Computed values

| Compound | System | Method | Remark | Refr. index | Birefringence | observed |
|---|---|---|---|---|---|---|
| bunsenite (nickel oxide) | on the r2SCAN+U structure | DFT-PBEsol | on the structure from r²SCAN+U, of the electrons alone, at long wavelengths | 4.60 | 0.000 | refractive index 2.37 (293 K), size of the birefringence 0.003 (at 590 nm, thin layer, single antiferromagnetic domain below Néel temperature, optic axis [111], approximate) |